According to a hydrogen-like model (on r2SCAN's band mass), a Sb-for-Cd substitution ($\mathrm{Sb_{Cd}}$) in CdMg$_5$S$_6$ [#12] (remark: a hydrogen-like estimate) has a donor ionisation energy E$_C$ − E$_D$ calculated with HSE06 of 0.02 eV.

At the r2SCAN level, Ta$_2$TiSi$_2$ [#127] shows a cell length a of 6.626 angstrom, a c-axis length of 3.494 angstrom, a crystal density of 10.09 g/cm3 and an average nearest-neighbor distance of 2.504 angstrom.

At the SevenNet-l3i5 (machine-learned potential) level, ZrSc$_2$In$_2$ [#139] (remark: doubtful: the cell is unstable against strain in DFT) shows a single-crystal elastic constant C44 of 2.24 GPa and a Hill-averaged Poisson ratio of 0.431.

At the r2SCAN level, MnYbNaS$_3$ [#11] shows a net magnetic moment μ of 0.0 μB per atom.